Calculated properties

Calculations on CdInSn2O6 (R3) with r2SCAN meta-GGA yield a unit cell volume (hexagonal axes, Z = 3) of 395.7 Å³ and a volume per atom of 13.19 Å³.